Simulation summary

| Crystal | Space group | Case | Functional | Remark | Result |
|---|---|---|---|---|---|
| O2S2Sb4SeTe | Cm | - | r²SCAN+D3(BJ) | - | lowest optical phonon at the zone centre (negative if imaginary) 22.15 cm⁻¹ |
| CdBe2Se3 | Fdd2 | - | r²SCAN | - | field gradient Vzz (Cd) 2.97 ×10²¹ V/m²; field gradient's asymmetry (Cd) 0.03 |
| niobium molybdenum oxide Nb12MoO33 | P1 | - | r²SCAN | signs depend on the cell's orientation | electrons' part of the Pockels coefficient (r31) -0.11 pm/V; electrons' part of the Pockels coefficient (r41) 0.02 pm/V; electrons' part of the Pockels coefficient (r62) 0.11 pm/V; electrons' part of the Pockels coefficient (r53) -0.11 pm/V; electrons' part of the Pockels coefficient (r21) 0.11 pm/V; electrons' part of the Pockels coefficient (r11) -0.01 pm/V |
| ZrCoSn | F-43m | - | r²SCAN | - | plasma frequency 2.86 eV; rms Fermi velocity 2.48 ×10⁵ m/s; resistivity times mean free path 16.2 ×10⁻¹⁶ Ω m² |
| BaOSSn | Pbcm | - | r²SCAN+rVV10 | - | distance to the next valence band 0.00 eV |
| lanthanum gallium germanide La2GaGe2 | C2/m | - | r²SCAN | - | mean interband ε2 from 800 to 2500 nm 26 |
| intermetallic SrRu2Al10 | Cmcm | - | r²SCAN | - | elastic constant (C11) 215 GPa; elastic constant (C12) 54.1 GPa; elastic constant (C13) 60.7 GPa; elastic constant (C22) 243 GPa; elastic constant (C23) 57.0 GPa; elastic constant (C33) 203 GPa |
| IrSeSi | P2_1/c | calculated at 300 K | r²SCAN | - | lattice thermal conductivity within one 100 nm grain (a) 8.5 W/(m K); lattice thermal conductivity within one 100 nm grain (b) 12 W/(m K); lattice thermal conductivity within one 100 nm grain (c) 10 W/(m K) |
| ordered Ba0.5Sr0.5Nb2O6 | P4/mmm | hole-type charge carriers | r²SCAN+SOC | - | Seebeck coefficient at 900 K (doping 1e+18 per cm³) 848 μV/K; Seebeck coefficient at 900 K (doping 1e+19 per cm³) 650 μV/K; Seebeck coefficient at 900 K (doping 1e+20 per cm³) 451 μV/K; Seebeck coefficient at 900 K (doping 1e+21 per cm³) 252 μV/K |
| strontium bismuth tantalate | Aea2 | Bi vacancy | r²SCAN with HSE06 band edges | By its imaginary polar vibration the perfect crystal would distort at 0 K, and these numbers are for the undistorted form | unpaired electrons (charge +2) 1; unpaired electrons (charge +1) 2; unpaired electrons (charge -3) 0.00 |
| holmium zirconium oxide Ho4Zr3O12 | P-1 | - | HSE | 4f levels left out | calculated band gap 5.84 eV |
| MnMoO6Te | P2_12_12 | - | r²SCAN+U+rVV10 | - | electrons per atom (filled shells, Mn 3d) 5.1; band centre from the valence band top (filled shells, Mn 3d) -1.93 eV; electrons per atom (filled shells, Mo 4d) 3.4; band centre from the valence band top (filled shells, Mo 4d) -4.92 eV; electrons per atom (filled shells, Te 5s) 1.4; band centre from the valence band top (filled shells, Te 5s) -8.58 eV |